Lu2NbPO8 (space group P-42m) / mBEEF / unit cell volume 134.0 Å³ / number of atoms in the cell 12
gadolinium orthoaluminate perovskite / SevenNet-l3i5 (machine-learned potential) / unit cell volume 213.1 Å³ / number of formula units Z 4